DFT results

| crystal | symmetry | theory | result |
|---|---|---|---|
| Ba₂IrO₄ | I4/mmm, #139 | r²SCAN | unit cell volume 216.0 Å³; number of formula units Z 2 |
| ZrTiSi₄ | Amm2, #38 | r²SCAN | unit cell volume 185.8 Å³; number of formula units Z 2 |
| HgCd₂SeTe₂ | I4̄m2, #119 | PET-OMAD-S (machine-learned potential) | unit cell volume 386.9 Å³; number of atoms in the cell 12 |
| Zn₆S₂TeSe₃ | P1, #1 | r²SCAN | unit cell volume 269.9 Å³; number of atoms in the cell 12 |
| NiAs-type BaO | P6₃/mmc, #194 | MACE-MPA-0 (machine-learned potential) | unit cell volume (Z = 2) 86.53 Å³ |
| Rh₃Te₄ | C2/m, #12 | r2SCAN+rVV10 | unit cell volume (42 atoms) 944.6 Å³ |
| K₃NiS₂ | R3̄c, #167 | r2SCANh | unit cell volume (hexagonal axes, 36 atoms) 1098 Å³ |
| Ba4Sn2TiNbO12 | I4/mmm | GGA-PBE | unit cell volume 576.2 Å³; number of formula units Z 2; volume per atom 14.41 Å³ |
| Nb₅Pt | Cmmm, #65 | r²SCAN | unit cell volume 208.9 Å³; number of formula units Z 2; volume per atom 17.41 Å³ |
| Ba₂La₂Ag₂SeS₅ | Cm, #8 | GGA-PBEsol | unit cell volume 622.3 Å³; number of atoms in the cell 24; volume per atom 25.93 Å³ |
| Ba₆Ga₅O | R3̄c, #167 | r²SCAN | unit cell volume (hexagonal axes, Z = 6) 2238 Å³ |
| Si₂H₄O(OH)Cl | P2₁, #4 | r2SCAN+rVV10 | unit cell volume 264.8 Å³; number of atoms in the cell 20; volume per atom 13.24 Å³ |
| Bi5GaSe4Te5 | P3m1 | PBE+D3(BJ) | unit cell volume (Z = 1) 447.5 Å³ |
| MgLaInSiO₆ | I4̄, #82 | rMS-RPBEl | unit cell volume 216.8 Å³; number of formula units Z 2 |
| Zr₆Ga₂FeN₃ | C2/m, #12 | GGA-PBEsol | unit cell volume 371.5 Å³; number of formula units Z 2 |
| YCo2Ni2Sn6 | Fmm2 | r²SCAN | unit cell volume 838.2 Å³; number of atoms in the cell 44 |
| Zr2TiNbN4 | P3m1 | r2SCAN+SOC | unit cell volume 88.50 Å³; number of formula units Z 1 |
| RbCN | Pmmn, #59 | GGA-PBEsol | unit cell volume (Z = 2) 153.8 Å³ |
| SrGd₂ThAs₄ | P2/c, #13 | r²SCAN | unit cell volume (Z = 2) 439.5 Å³ |
| KHoW₂O₈ | C2/c, #15 | HSE | unit cell volume 629.3 Å³; number of formula units Z 4; volume per atom 13.11 Å³ |
| Na₃ReO₅ | P3₁21, #152 | r²SCAN | unit cell volume 354.2 Å³; number of formula units Z 3 |
| IrAu₃ | Pm3̄m, #221 | GGA-PBEsol | unit cell volume (4 atoms) 64.80 Å³ |
| Sc₂FeGa₈ | P4/mmm, #123 | r²SCAN | unit cell volume 180.3 Å³; number of atoms in the cell 11 |
| LiAgAl₂Te₄ | I4̄, #82 | PET-OMAD-S (machine-learned potential) | unit cell volume 473.8 Å³; number of formula units Z 2 |